Simulation summary

crystal & space group & functional & unit-cell volume [Å³] & number of atoms in the cell & volume per atom [Å³] \\
\hline
α-gallium nitride & - & vdW-DF-C09 & 46.43 & 4 & 11.61 \\
LiBaPdPb2 & P4/nmm & r²SCAN & 273.2 & 10 & 27.32 \\